DFT results

Compound & Space group & experimental value & Functional & Constant-volume heat capacity at 50 K [J/(mol K)] & Constant-volume heat capacity at 100 K [J/(mol K)] & Constant-volume heat capacity at 200 K [J/(mol K)] & Constant-volume heat capacity at 298 K [J/(mol K)] & Constant-volume heat capacity at 600 K [J/(mol K)] & Constant-volume heat capacity at 1000 K [J/(mol K)] \\
\hline
Sc(NH3)Br3 & P-1 & - & r2SCAN+rVV10 & 55.2 & 93.6 & 122.4 & 135.2 & 155.2 & 169.6 \\
AgCd2GaTe4 & I-42m & - & r2SCAN+rVV10 & 101.6 & 158.4 & 187.2 & 193.6 & 198.4 & 199.2 \\
Sb2Te3 & C2/m & Sb2Te3 (R-3m): heat capacity = 128.8 J/(mol K) (298 K) & r2SCAN+rVV10 & 73.5 & 106.0 & 119.5 & 122.5 & 124.0 & 124.5 \\
In6IrO12 & R-3 & - & r2SCAN & 68 & 165 & 300 & 372 & 443 & 462 \\